| Crystal | Space group | Case | Theory | Adsorption energy of CO by HSE06 [eV] |
|---|---|---|---|---|
| Ag2CdSiSeS3 | Cm | (010) surface | the study of adsorption in HSE06 (starting from r²SCAN's structures) | -0.27 |